According to DFT (r2SCAN), LaNiCu4 intermetallic in P-6m2 has a Tc assuming an effective Coulomb repulsion μ* of 0.10 of 0.00 K and a Tc assuming an effective Coulomb repulsion μ* of 0.16 of 0.00 K.
According to DFT (r2SCAN), W2CoB2 in Immm has a Tc assuming an effective Coulomb repulsion μ* of 0.10 of 0.40 K and a Tc assuming an effective Coulomb repulsion μ* of 0.16 of 0.00 K.
At the DFT (r2SCAN) level, ZrNiAl-type LaPdSn shows a Tc assuming an effective Coulomb repulsion μ* of 0.10 of 0.00 K and a Tc assuming an effective Coulomb repulsion μ* of 0.16 of 0.00 K.
At the DFT (PBEsol) level, Ca4Pd4Si3 in C2/c shows a Tc assuming an effective Coulomb repulsion μ* of 0.10 of 0.41 K and a Tc assuming an effective Coulomb repulsion μ* of 0.16 of 0.00 K.
At the DFT (r2SCAN) level, ZrTi7N8 in Fm-3m shows a Tc assuming an effective Coulomb repulsion μ* of 0.10 of 17 K and a Tc assuming an effective Coulomb repulsion μ* of 0.16 of 10 K.
At the DFT (r2SCAN) level, Y2PdPt3Al2 in P3m1 shows a Tc assuming an effective Coulomb repulsion μ* of 0.10 of 0.24 K and a Tc assuming an effective Coulomb repulsion μ* of 0.16 of 0.00 K.
At the DFT (r2SCAN) level, La5BiTe4 in I4/mmm shows a Tc assuming an effective Coulomb repulsion μ* of 0.10 of 0.23 K and a Tc assuming an effective Coulomb repulsion μ* of 0.16 of 0.00 K.
At the PBEsol + SOC level, the calcium platinum germanide Ca2PtGe3 in P6/mmm shows a Tc assuming an effective Coulomb repulsion μ* of 0.10 of 0.00 K and a Tc assuming an effective Coulomb repulsion μ* of 0.16 of 0.00 K.
According to DFT (r2SCAN), LaIrP in I41md has a Tc assuming an effective Coulomb repulsion μ* of 0.10 of 6.8 K and a Tc assuming an effective Coulomb repulsion μ* of 0.16 of 4.1 K.
At the DFT (r2SCAN) level, the lanthanum gold silicide LaAu2Si2 in I4/mmm shows a Tc assuming an effective Coulomb repulsion μ* of 0.10 of 0.22 K and a Tc assuming an effective Coulomb repulsion μ* of 0.16 of 0.00 K.
According to PBEsol + SOC, tetragonal BW has a Tc assuming an effective Coulomb repulsion μ* of 0.10 of 2.0 K and a Tc assuming an effective Coulomb repulsion μ* of 0.16 of 0.51 K.
At the DFT (r2SCAN) level, N4O2Zr9 in P-3c1 shows a Tc assuming an effective Coulomb repulsion μ* of 0.10 of 1.5 K and a Tc assuming an effective Coulomb repulsion μ* of 0.16 of 0.27 K.
According to DFT (r2SCAN), the palladium telluride PdTe2 in P-3m1 has a Tc assuming an effective Coulomb repulsion μ* of 0.10 of 1.9 K and a Tc assuming an effective Coulomb repulsion μ* of 0.16 of 0.71 K.
At the PBEsol + SOC level, MoPt2 intermetallic in Immm shows a Tc assuming an effective Coulomb repulsion μ* of 0.10 of 1.2 K and a Tc assuming an effective Coulomb repulsion μ* of 0.16 of 0.23 K.
At the DFT (r2SCAN) level, the barium magnesium germanide BaMg2Ge2 in I4/mmm shows a Tc assuming an effective Coulomb repulsion μ* of 0.10 of 0.00 K and a Tc assuming an effective Coulomb repulsion μ* of 0.16 of 0.00 K.
At the DFT (r2SCAN) level, the titanium copper phosphide TiCu2P in I41/amd shows a Tc assuming an effective Coulomb repulsion μ* of 0.10 of 1.8 K and a Tc assuming an effective Coulomb repulsion μ* of 0.16 of 0.41 K.